MS0 gives C15 TaCo₂ a volume of the unit cell (24 atoms) of 303.6 Å³.

r2SCAN gives Ti₂V₂Ga (C2/m) a volume of the unit cell of 153.6 Å³, a number of atoms in the cell of 10 and a volume per atom of 15.36 Å³.

PET-OMat-S (machine-learned potential) predicts that Zn₆S₃SeTe₂ (P3m1) has a volume of the unit cell (12 atoms) of 284.9 Å³.

r2SCAN predicts that Fe₂MnSi (Fm-3m) has a volume of the unit cell (Z = 4) of 172.8 Å³.

PET-MAD-S 1.6 (machine-learned potential) gives Ca₂TeCl₂ (P-3m1) a volume of the unit cell of 141.7 Å³, a number of formula units Z of 1 and a volume per atom of 28.34 Å³.

PET-MAD-S 1.6+D3(BJ) (machine-learned potential) gives C₄₈H₂₀I₄ (P-1) a volume of the unit cell of 859.8 Å³, a number of formula units Z of 1 and a volume per atom of 11.94 Å³.

r2SCAN+SOC predicts that ordered Nb₀.₅Ta₀.₅SiC₂ (P3m1) has a volume of the unit cell of 98.42 Å³ and a number of atoms in the cell of 8.

PBEsol gives Pt₂Pd₂Hg (Immm) a volume of the unit cell (Z = 2) of 156.6 Å³ and a volume per atom of 15.66 Å³.

PBEsol predicts that SrMg₂Cd₆ (Immm) has a volume of the unit cell of 419.7 Å³ and a number of formula units Z of 2.

r2SCAN+rVV10 predicts that tungsten difluoride dioxide (Cc) has a volume of the unit cell (20 atoms) of 246.1 Å³ and a volume per atom of 12.31 Å³.

r2SCAN+D4 predicts that NbS₂F₂ (P-1) has a volume of the unit cell (10 atoms) of 168.3 Å³.

r2SCAN+U gives MnNbCl6 (P-31c) a volume of the unit cell (16 atoms) of 432.8 Å³.

MACE-MPA-0 (machine-learned potential) predicts that B1 yttrium nitride has a volume of the unit cell of 118.8 Å³, a number of atoms in the cell of 8 and a volume per atom of 14.85 Å³.

r2SCAN+U gives CsBa₂Ti₂F₁₁ (I-4m2) a volume of the unit cell of 571.5 Å³ and a number of atoms in the cell of 32.

r2SCAN gives Ti2NbGa2 (P4/mbm) a volume of the unit cell (Z = 2) of 163.5 Å³.

r2SCAN gives Zn₂MoO₅ (Pnma) a volume of the unit cell of 459.5 Å³ and a number of formula units Z of 4.

PET-OMat-S+D3(BJ) (machine-learned potential) gives AlSe2 (C2/m) a volume of the unit cell (Z = 4) of 265.0 Å³.

PET-OMat-S (machine-learned potential) gives HfZr₃N₄ (Cmmm) a volume of the unit cell of 192.3 Å³ and a number of formula units Z of 2.

PET-OMat-S+D3(BJ) (machine-learned potential) gives Hf₂TiSiO₈ (I-4m2) a volume of the unit cell of 275.8 Å³, a number of atoms in the cell of 24 and a volume per atom of 11.49 Å³.

PBEsol gives Hf₃Ir₂RhAl₃ (P-62m) a volume of the unit cell of 150.1 Å³ and a number of formula units Z of 1.

r2SCAN+rVV10 gives LaNiSi2 (R-3m) a volume of the unit cell (hexagonal axes, Z = 3) of 216.9 Å³.

SevenNet-0 (machine-learned potential) predicts that La4Sn3PbO4 (I4mm) has a volume of the unit cell of 575.8 Å³ and a number of atoms in the cell of 24.

r2SCAN gives Cd₅MgSe₃Te₃ (P3m1) a volume of the unit cell (12 atoms) of 380.2 Å³.

r2SCAN predicts that Y₂Cr₂C₃ (C2/m) has a volume of the unit cell (14 atoms) of 188.9 Å³ and a volume per atom of 13.49 Å³.